First-principles data

Compound	Symmetry	Theory	Result
NaRb2Ag3BiSb	R3m, No. 160	DFT-PBEsol	unit cell volume (hexagonal axes, 24 atoms) 784.5 Å³
BaS8	C2, No. 5	DFT-r2SCAN	unit cell volume 582.8 Å³; number of atoms in the cell 18; volume per atom 32.38 Å³
Rb2K12Se7	P-6, No. 174	DFT-r2SCAN	unit cell volume (Z = 1) 747.8 Å³
Hf4CN3	Pm-3m	DFT (LDA)	unit cell volume 90.67 Å³; number of atoms in the cell 8
Pd8In2SnPbSb4	Cmmm, No. 65	HSEsol	unit cell volume 633.7 Å³; number of atoms in the cell 32
RbPbRhCl6	P312	r2SCAN+rVV10	unit cell volume (Z = 1) 279.2 Å³
CdZnPF	P-6m2, No. 187	DFT-PBEsol	unit cell volume (Z = 1) 73.61 Å³; volume per atom 18.40 Å³
CePtSi2	Cmcm, No. 63	DFT-r2SCAN	unit cell volume 304.6 Å³; number of atoms in the cell 16; volume per atom 19.04 Å³